DFT results

mattagamite (cobalt ditelluride)
functional: r²SCAN
net magnetisation: 1.00 μB per formula unit

IrSn2KS6 (P-31m)
functional: r²SCAN
net magnetic moment: 0.00 μB/formula unit

LuFe10Si2 (C2/m)
functional: r²SCAN
net magnetisation: 23.9 μB per formula unit

Mn3O5B (P2/m)
functional: r2SCAN+U
total magnetic moment per formula unit: 0.00 μB

Sr2ZrRuO6 (I4/m)
functional: r²SCAN
remark: another spin order may be lower
total spin moment: 2.0 μB per formula unit

CdMn3Na4As4 (P-42m)
functional: r²SCAN
remark: the magnetic order is undecided
magnetic moment per formula unit: 0.00 μB

Ni4Pt3PdFe6 (P1)
functional: HSE03
remark: doubtful: the cells may be in different spin or electronic states, so their differences needn't come from the stated change; another spin order may be lower
magnetic moment per formula unit: 23.79 μB

Rh5Cr3 (Amm2)
functional: r²SCAN
remark: doubtful
magnetic moment: 6.93 μB per formula unit

CuPd2Fe (P4/mmm)
functional: r2SCAN+rVV10
remark: other calculations of this phase find no net moment
magnetic moment per formula unit: 3.75 μB

FeCo2PdN (P4/mmm)
functional: PBEsol+SOC
total magnetic moment: 6.10 μB/formula unit

PtNa2H6 (Fm-3m)
functional: r²SCAN
net magnetisation: 0.00 μB per formula unit

Au4Mg5Sc (Pmn21)
functional: r²SCAN
magnetic moment: 0.00 μB per formula unit

Au4Ca3 (R-3)
functional: GGA-PBE
magnetic moment per formula unit: 0.00 μB

ZnAg2Ti4Mg (R-3m)
functional: r2SCAN+D3(BJ)
remark: another spin order may be lower
magnetic moment: 2.79 μB/formula unit

GeMo2N4 (Cm)
functional: r²SCAN
remark: the magnetic order is undecided
magnetic moment: 0.00 μB per formula unit

ferberite (FeWO4) (P2/c)
functional: r2SCAN+U
total magnetic moment per formula unit: 0.00 μB